Q: What does r2SCAN give for KNdPdO₃ (space group C2/m)?
A: The avg. screening shift (O 1s) is 0.99 eV.

Task: estimate the r2SCAN result for RbNb₄O₆ (space group P4/mmm).
Answer: avg. screening shift (O 1s) 0.56 eV